r2SCAN+U predicts that CeMn(PO₄)₂ (#164) has an energy above hull of 94 meV/atom and a density of 4.14 g/cm³.

r2SCAN gives Rb₃Lu(AsO₄)₂ (#164) an energy above hull of 7 meV/atom, a cohesive energy of 4.70 eV/atom and a density of 4.96 g/cm³.